First-principles data

galena (PbS), (100) slab, atoms: as cut; HSE06, as a correction to r²SCAN+rVV10; surface ionization potential from the HSE06 hybrid functional: 4.25 eV; E_vac − EC (HSE06): 3.61 eV [expt.: PbS (Fm-3m): surface ionisation energy 5 eV (photoemission threshold), surface electron affinity 4.6 eV (300 K)]